r²SCAN+SOC run on NbS4 [C2/c] (remark: The undoped crystal's own electrons and holes change the coefficient by 10 μV/K or more up to 10¹⁸ per cm³ at 900 K, and the second set's often at heavier doping and lower temperature too. Those values hang on the gap, and on giving electrons and holes the same relaxation time. r2SCAN usually makes a gap too narrow) finished: undoped Seebeck coefficient (600 K) = 22 μV/K, undoped Seebeck coefficient (900 K) = 81 μV/K
r²SCAN+SOC run on HgCdTe2 [P-4m2] (remark: The undoped crystal's own electrons and holes change the coefficient by 10 μV/K or more up to 10¹⁸ per cm³ at 300 K, up to 10¹⁹ at 600 K and up to 10¹⁹ at 900 K, and the second set's often at heavier doping and lower temperature too. Those values, of which some even have their sign reversed, hang on the gap, and on giving electrons and holes the same relaxation time. r2SCAN usually makes a gap too narrow. HSE06 gives these bands a gap of 0.45 eV) finished: undoped Seebeck coefficient (a, 300 K) = -129 μV/K, undoped Seebeck coefficient (a, 600 K) = -92 μV/K, undoped Seebeck coefficient (a, 900 K) = -79 μV/K, undoped Seebeck coefficient (c, 300 K) = -128 μV/K, undoped Seebeck coefficient (c, 600 K) = -91 μV/K, undoped Seebeck coefficient (c, 900 K) = -78 μV/K
HSE06+SOC run on La3SbN2 [Pmmn] finished: undoped Seebeck coefficient (a, 300 K) = 22 μV/K, undoped Seebeck coefficient (a, 600 K) = 72 μV/K, undoped Seebeck coefficient (a, 900 K) = 86 μV/K, undoped Seebeck coefficient (b, 300 K) = -101 μV/K, undoped Seebeck coefficient (b, 600 K) = -109 μV/K, undoped Seebeck coefficient (b, 900 K) = -97 μV/K
r²SCAN+SOC run on pyrite-type ZnSe2 [Pa-3] (remark: The undoped crystal's own electrons and holes change the coefficient by 10 μV/K or more up to 10¹⁸ per cm³ at 900 K, and the second set's often at heavier doping and lower temperature too. Those values hang on the gap, and on giving electrons and holes the same relaxation time. r2SCAN usually makes a gap too narrow. HSE06 gives these bands a gap of 1.64 eV) finished: undoped Seebeck coefficient (600 K) = 110 μV/K, undoped Seebeck coefficient (900 K) = 144 μV/K
HSE06+SOC run on indium monoxide [I4/mmm] finished: undoped Seebeck coefficient (a, 900 K) = -833 μV/K, undoped Seebeck coefficient (c, 900 K) = -99 μV/K
r²SCAN+SOC run on Bi4O7 [P-1] (remark: The undoped crystal's own electrons and holes change the coefficient by 10 μV/K or more up to 10¹⁸ per cm³ at 900 K, and the second set's often at heavier doping and lower temperature too. Those values hang on the gap, and on giving electrons and holes the same relaxation time. r2SCAN usually makes a gap too narrow. HSE06 gives these bands a gap of 2.14 eV) finished: undoped Seebeck coefficient (best conducting, 900 K) = -657 μV/K, undoped Seebeck coefficient (second, 900 K) = -305 μV/K, undoped Seebeck coefficient (third, 900 K) = -395 μV/K
HSE06+SOC run on BiCuOS [P4/nmm] finished: undoped Seebeck coefficient (a, 600 K) = -386 μV/K, undoped Seebeck coefficient (a, 900 K) = -307 μV/K, undoped Seebeck coefficient (c, 600 K) = -577 μV/K, undoped Seebeck coefficient (c, 900 K) = -396 μV/K
r²SCAN+SOC run on tin tungstate [Pnna] (remark: The undoped crystal's own electrons and holes change the coefficient by 10 μV/K or more up to 10¹⁸ per cm³ at 900 K, and the second set's often at heavier doping and lower temperature too. Those values hang on the gap, and on giving electrons and holes the same relaxation time. r2SCAN usually makes a gap too narrow. HSE06 gives these bands a gap of 2.05 eV) finished: undoped Seebeck coefficient (a, 900 K) = -436 μV/K, undoped Seebeck coefficient (b, 900 K) = 958 μV/K, undoped Seebeck coefficient (c, 900 K) = -202 μV/K